Calculated properties

Task: estimate the HSE06 result for Ni3Pt3Co3W2Mn in P-1 (remark: doubtful).
Answer: unit cell volume (Z = 1) 160.6 Å³